| Compound | Space group | measured | Theory | Calculated VBM–CBM gap [eV] |
|---|---|---|---|---|
| orthorhombic HgBa2Sb2 | Cmc21 | - | r2SCAN | 0.30 |
| orthorhombic MoTiSi4 | Cmmm | - | r2SCAN | 0.00 |
| Bi2CrO6 | P42/mnm | Bi2CrO6 (phase not stated): band gap = 2.05 eV | HSE06 | 0.08 |
| ZrHfO4 | P2/c | - | PBEsol | 4.10 |